{"formula": "Sr2NbSnO6", "sg": "P4/mmm, no. 123", "xc": "MACE-MPA-0 (machine-learned potential)", "unit cell volume [Å³]": 139.0, "number of atoms in the cell": 10}
{"formula": "C8H6I4", "sg": "P-1, no. 2", "xc": "r2SCAN+D3(BJ)", "unit cell volume [Å³]": 302.5, "number of atoms in the cell": 18}
{"formula": "tricalcium aluminate (Ca3Al2O6)", "sg": "R-3, no. 148", "xc": "r2SCAN meta-GGA", "cell volume V (hexagonal axes) [Å³]": 2697, "number of atoms in the cell": 198, "volume per atom [Å³]": 13.62}
{"formula": "BaLiCu2", "sg": "R3m, no. 160", "xc": "r2SCAN meta-GGA", "unit cell volume (hexagonal axes) [Å³]": 276.7, "number of formula units Z": 3}
{"formula": "Sn2HfZrS6", "sg": "Pmc21", "xc": "PET-OMAD-S (machine-learned potential)", "volume of the conventional unit cell [Å³]": 459.7, "number of atoms in the cell": 20}
{"formula": "YNiAl", "sg": "P-62m, no. 189", "xc": "r2SCAN meta-GGA", "unit cell volume (9 atoms) [Å³]": 162.5, "volume per atom [Å³]": 18.05}
{"formula": "TiP-type zirconium monoarsenide", "xc": "r2SCAN meta-GGA", "unit cell volume [Å³]": 163.9, "number of formula units Z": 4, "volume per atom [Å³]": 20.48}
{"formula": "Ti15TeO32", "sg": "Pm, no. 6", "xc": "r2SCANh", "volume of the conventional unit cell (48 atoms) [Å³]": 555.4}
{"formula": "Cu2CdSiSe2Te2", "sg": "Fmm2", "xc": "SG4", "cell volume [Å³]": 783.7, "number of formula units Z": 4}
{"formula": "Sr2CoGe6", "sg": "C2/m, no. 12", "xc": "DFT (PBE)", "volume of the unit cell (Z = 4) [Å³]": 786.2}
{"formula": "Ni4In", "sg": "Imma", "xc": "PET-OMat-S (machine-learned potential)", "volume of the conventional unit cell [Å³]": 253.1, "number of atoms in the cell": 20, "volume per atom [Å³]": 12.65}
{"formula": "CuAl5", "sg": "Pmmn", "xc": "EAM (force field)", "cell volume [Å³]": 177.0, "number of atoms in the cell": 12}